Simulation summary

formula  symmetry  system  method  remark  result
tetragonal barium tetrafluorostannate (001) surface  -  Sn termination above 2 F, from the bulk band edges  r2SCAN+rVV10  -  surface ionisation energy 5.99 eV
SbAs3Te6  P21/m  (10-2) surface  r2SCAN+rVV10  -  surface ionisation energy 4.81 eV
MgZn$_2$N$_2$ (10$\bar{1}$1) surface  P$\bar{3}$m1  10.2-Å-thick slab  DFT-PBEsol  -  surface ionisation energy 3.84 eV
full-Heusler Fe$_2$TiSi (110) surface  -  Fe$_2$TiSi termination above Fe$_2$TiSi, from the bulk band edges  DFT-r2SCAN  -  surface ionisation energy 4.44 eV
Zn$_2$InGaO$_5$ (10$\bar{1}$2) surface  P6$_3$/mmc  half a layer of O termination above O, half a layer of Ga, Zn, half a layer of O and O, from the bulk band edges  DFT-r2SCAN  -  surface ionisation energy 6.29 eV
Ag3Cu3P2S8  P1  (01-1) surface, ending in Ag over S, from the bulk band edges  DFT-HSE06  -  surface ionisation energy 5.89 eV
Sn$_4$(C$_2$O$_4$)(PO$_4$)$_2$ (010) surface  P2$_1$/c  O (out of CO) termination above Sn, O (out of SnO), O, P, O, Sn (out of SnO), C (out of CO), 4 O, CO, Sn, SnO, O, O, P, P, O, O, SnO, Sn, CO and 4 O, from the bulk band edges  DFT-HSE06  -  surface ionisation energy 6.50 eV
ordered Hf$_{0.6}$Zr$_{0.4}$Se$_2$  -  tin substitutional on zirconium (SnZr) in a sheet, 1 in every 4 substituted  r2SCAN+D3(BJ)-ATM  -  ionisation energy 5.99 eV
SrHOBr (11$\bar{2}$0) surface  P6$_3$mc  6.2-Å-thick slab  MS-PBEl  -  surface ionisation energy 5.88 eV
Na$_2$Zn(OH)$_4$ (sodium tetrahydroxyzincate)  P2$_1$/c  (10$\bar{1}$) surface, NaO termination above H, from the bulk band edges  DFT-HSE06  -  surface ionisation energy 6.50 eV
ZnInAsSe (11$\bar{2}$0) surface  R3m  8.3-Å-thick slab  DFT-HSE06  -  surface ionisation energy 5.77 eV
LiCuVO$_4$ (lithium copper vanadate)  Imma  (001) surface, half a layer of Li termination above 2 O, from the bulk band edges  DFT-HSE06  -  surface ionisation energy 7.79 eV
SnGe4O9  C2  (100) surface  DFT-r2SCAN  -  surface ionisation energy 6.35 eV
Cu$_2$HfS$_3$ (100) surface  P2$_1$/m  12.1-Å-thick slab  rev-vdW-DF2  -  surface ionisation energy 5.11 eV
Nd2Ta2O7Cl2  C2/m  (010) surface, ending in Nd2Ta2O7Cl2 over Nd2Ta2O7Cl2, from the bulk band edges  DFT-r2SCAN  4f levels left out  surface ionisation energy 6.64 eV
Cu$_2$InGaTe$_2$Se$_2$ (11$\bar{1}$) surface  C2  Se termination above In, from the bulk band edges  DFT-HSE06  -  surface ionisation energy 5.47 eV
Ba$_3$NiRu$_2$O$_9$ (10$\bar{1}$0) surface  P6$_3$/mmc  half a layer of Ba$_2$Ni$_2$ termination above O, from the bulk band edges  DFT-HSE06  -  surface ionisation energy 5.03 eV
ZnBeSe2  Pna21  (100) surface, ending in ZnBeSe2 over ZnBeSe2, from the bulk band edges  DFT-r2SCAN  -  surface ionisation energy 6.05 eV
GaNbO4  P2/c  (010) surface, 11.1 Å film  DFT-HSE06  -  surface ionisation energy 8.44 eV
ordered Zr$_{0.5}$Ti$_{0.5}$O$_2$ (001) surface  P2$_1$  10.2-Å-thick slab  SCAN  -  surface ionisation energy 4.24 eV
MnAlCrO$_4$ spinel (001) surface  Imma  half a layer of Mn termination above 2 O and 2 Al, from the bulk band edges  DFT-HSE06  -  surface ionisation energy 5.89 eV
ordered CdSe$_{0.5}$S$_{0.5}$ (11$\bar{2}$0) surface  R3m  -  DFT-r2SCAN  -  surface ionisation energy 6.07 eV
β-strontium aluminate (10$\bar{1}$0) surface  P6$_3$  2 O termination above O, from the bulk band edges  DFT-r2SCAN  -  surface ionisation energy 6.47 eV
NiMoO$_4$ (nickel molybdate)  Cmcm  (010) surface, 2 O termination above Mo, from the bulk band edges  DFT-HSE06  -  surface ionisation energy 9.92 eV